compound	symmetry	method	spin-only magnetisation [T]	measured
triclinic magnesium chromium oxide Mg2Cr3O8	P-1	r2SCAN + spin-orbit coupling	0.52	-
monoclinic thallium manganese vanadium fluoride TlMnVF6	C2	r2SCAN + spin-orbit coupling	0.53	-
triclinic cesium potassium vanadium fluoride CsK2V3F12	P-1	r2SCAN + spin-orbit coupling	0.23	-
CuCdCr4Se8	F-43m	r2SCAN + spin-orbit coupling	0.44	-
orthorhombic Nb-V-Mn compound NbV5Mn6	Cmmm	r2SCAN + spin-orbit coupling	0.15	-
C36 HfFe2	P63/mmc	r2SCAN + spin-orbit coupling	0.99	HfFe2 (MgCu2 type, Fd-3m): saturation moment per atom = 0.973 μB
tetragonal Pd-Pt compound Pd3Pt	I4/mmm	r2SCAN + spin-orbit coupling	0.33	-
orthorhombic Cr-Co compound Cr3Co5	Cmmm	r2SCAN + spin-orbit coupling	0.59	-
monoclinic calcium silver fluoride Ca2Ag2F7	C2/m	r2SCAN + spin-orbit coupling	0.06	-
cubic Ta-Fe-Cu compound TaFe4Cu	F-43m	r2SCAN + spin-orbit coupling	1.16	-
monoclinic Fe-Rh-Pd compound Fe4Rh5Pd2	C2/m	r2SCAN + spin-orbit coupling	1.47	-
tetragonal cobalt nickel palladium nitride CoNi2PdN	P4/mmm	r2SCAN + spin-orbit coupling	0.70	-
tetragonal Ni-Rh-Zn compound Ni5RhZn4	P4/mmm	r2SCAN + spin-orbit coupling	0.20	-
orthorhombic Mn-Ni-Pd-Pt compound MnNiPdPt	Pmmm	r2SCAN + spin-orbit coupling	1.13	-
La2CoN3	Immm	r2SCAN + spin-orbit coupling	0.28	-
cubic Nb-Co-Ir compound NbCo4Ir	F-43m	r2SCAN + spin-orbit coupling	1.18	-
Na3Cr2TiTe6	C2/m	r2SCAN + spin-orbit coupling	0.26	-
Cs2KVF6	R-3m	r2SCAN + spin-orbit coupling	0.13	-
orthorhombic Fe-Co-Pt compound FeCo2Pt6	Fmmm	r2SCAN + spin-orbit coupling	0.84	-
Cu2Cr3TiSe8	R-3m	r2SCAN + spin-orbit coupling	0.35	-
MnNi9Cu2	P4/mmm	r2SCAN + spin-orbit coupling	0.81	-
tetragonal Ni-Rh-Zn compound Ni6RhZn	P4/mmm	r2SCAN + spin-orbit coupling	0.62	-
tetragonal Cr-Mn-Fe-Ga compound CrMnFeGa	I-4m2	r2SCAN + spin-orbit coupling	0.48	-
tetragonal V-Cr-Mn compound V5CrMn4	P4/mmm	r2SCAN + spin-orbit coupling	0.10	-